Al1 Ca1 Li1 Mg2 N4 Sr1 in C2/m by HSE06 hybrid DFT => calculated least direct gap 2.73 eV
Fe2 Pd1 in Cmmm by HSE06 hybrid DFT (remark: doubtful: the run may have ended in a false, metastable or unconverged electronic or spin state; without LO-TO splitting) => highest zone-center phonon frequency 309 cm⁻¹